First-principles data

Q: What does HSE06 give for BaSr4CaO6 (space group P3m1)?
A: The unit cell volume is 205.9 Å³ and the number of atoms in the cell is 12.

Q: What does HSE06 give for Ba2I3Br (space group P-3m1)?
A: The unit-cell volume is 244.5 Å³, the number of atoms in the cell is 6 and the volume per atom is 40.74 Å³.

Q: What does r2SCAN give for Cd4SeTe3 (space group No. 115)?
A: The cell volume V is 268.5 Å³ and the number of formula units Z is 1.

Q: What does r2SCAN give for Cl2F4K2Re (space group No. 4)?
A: The unit cell volume (18 atoms) is 403.2 Å³.

Task: estimate the r2SCAN result for CaGe (space group No. 63).
Answer: unit cell volume 197.1 Å³, number of formula units Z 4 and volume per atom 24.63 Å³

Q: What does r2SCAN give for O8Ti3Zr (space group No. 111)?
A: The volume of the conventional unit cell is 122.3 Å³ and the number of formula units Z is 1.

Q: What does PET-OMat-S (machine-learned potential) give for ordered Ga0.5Al0.5N (space group No. 156)?
A: The unit cell volume is 44.75 Å³ and the number of atoms in the cell is 4.

Q: What does r2SCAN give for Gd3InSi (space group I4/mcm)?
A: The volume of the unit cell (Z = 16) is 2142 Å³ and the volume per atom is 26.77 Å³.

Task: estimate the r2SCAN result for AuCo2Hf (space group No. 123).
Answer: cell volume V 56.65 Å³, number of formula units Z 1 and volume per atom 14.16 Å³

Task: estimate the r2SCAN result for B4InNP4 (space group No. 160).
Answer: cell volume V (hexagonal axes) 385.8 Å³ and number of formula units Z 3

Q: What does r2SCAN give for Cu3PSe3S (space group Pmn21)?
A: The unit cell volume (Z = 2) is 312.8 Å³ and the volume per atom is 19.55 Å³.

Q: What does LDA give for GeLa17ScSi18Zn17 (space group No. 25)?
A: The unit cell volume (54 atoms) is 1130 Å³.

Task: estimate the PET-OMat-S (machine-learned potential) result for Co4HfSi4Ta (space group No. 65).
Answer: volume of the unit cell (20 atoms) 261.1 Å³

Task: estimate the r2SCAN result for Ni2PtSi2 (space group No. 127).
Answer: unit cell volume (10 atoms) 120.8 Å³ and volume per atom 12.08 Å³

Q: What does PET-OMat-S+D3(BJ) (machine-learned potential) give for zinc-blende HgSe (space group F-43m)?
A: The volume of the unit cell (Z = 4) is 236.3 Å³.

Q: What does r2SCAN give for FO3SrV (space group No. 62)?
A: The unit cell volume is 335.5 Å³, the number of atoms in the cell is 24 and the volume per atom is 13.98 Å³.